Computed values

HSE predicts that triclinic ordered GeSe₀.₂₅S₀.₇₅ (#2) has a calculated electronic band gap of 1.63 eV. HSE06+D3 predicts that orthorhombic PbBi₂Te₂Se₂ (#62) has a calculated electronic band gap of 0.86 eV.